First-principles data

Ni14GeAs (space group P4/mmm) by r2SCAN meta-GGA → V_zz(Ge) -0.60 ×10²¹ V/m², (V_xx − V_yy)/V_zz at the Ge site 0.86, magnitude of the Ge quadrupole coupling constant 2.86 MHz, highest ν_NQR(Ge) 0.446 MHz, V_zz(As) 1.29 ×10²¹ V/m², (V_xx − V_yy)/V_zz at the As site 0.77